Calculated properties

Q: What does r²SCAN give for monoclinic In3V2Ti4C3 in C2/c?
A: The Ti-3d N(E_F) per eV per Ti atom is 0.67, the V-3d N(E_F) per eV per V atom is 1.13, the In-5s N(E_F) per eV per In atom is 0.014, the In-5p N(E_F) per eV per In atom is 0.10 and the C-2p N(E_F) per eV per C atom is 0.030.

Q: What does r²SCAN give for tetragonal CuRhNb in I4mm?
A: The Nb-4d N(E_F) per eV per Nb atom is 1.29, the Rh-4d N(E_F) per eV per Rh atom is 0.60 and the Cu-3d N(E_F) per eV per Cu atom is 0.13.

Q: What does r²SCAN give for Sc8Ge3SbTe4 in R-3m?
A: The Sc-3d N(E_F) per eV per Sc atom is 0.33, the Ge-4s N(E_F) per eV per Ge atom is 0.001, the Ge-4p N(E_F) per eV per Ge atom is 0.060, the Sb-5s N(E_F) per eV per Sb atom is 0.001, the Sb-5p N(E_F) per eV per Sb atom is 0.048 and the Te-5s N(E_F) per eV per Te atom is 0.001.

Task: estimate the r²SCAN result for tetragonal NiFe2B in I-4.
Answer: Fe-3d N(E_F) per eV per Fe atom 0.67, Ni-3d N(E_F) per eV per Ni atom 0.64 and B-2p N(E_F) per eV per B atom 0.20

Task: estimate the r²SCAN result for hexagonal GaMg7 in P-6m2.
Answer: Ga-4s N(E_F) per eV per Ga atom 0.072 and Ga-4p N(E_F) per eV per Ga atom 0.49

Task: estimate the r²SCAN result for tetragonal AlNb14Ta in P4/mmm.
Answer: Ta-5d N(E_F) per eV per Ta atom 0.88, Nb-4d N(E_F) per eV per Nb atom 1.10 and Al-3p N(E_F) per eV per Al atom 0.32

Task: estimate the r²SCAN result for SrMg3 in Fm-3m.
Answer: Sr-4d N(E_F) per eV per Sr atom 1.23

Task: estimate the r²SCAN result for Fe2SbSe3 in Pm.
Answer: Fe-3d N(E_F) per eV per Fe atom 0.98, Sb-5s N(E_F) per eV per Sb atom 0.033, Sb-5p N(E_F) per eV per Sb atom 0.32 and Se-4p N(E_F) per eV per Se atom 0.28